Ca3PdGa3Sn2 [P-62m]; r2SCAN; density of states at the Fermi energy: 0.30 per eV per atom
FePdAu2 [P4/mmm]; r2SCAN; density of states at the Fermi energy: 0.45 per eV per atom
L12-ordered CoNi3; r2SCAN; density of states at the Fermi energy: 1.27 per eV per atom
BaPtZn2Ge [I4mm]; r2SCAN; density of states at the Fermi energy: 0.38 per eV per atom